Simulation summary

[r2SCAN] Al3O3(PO4) [P31m]: cell volume (11 atoms) = 127.4 Å³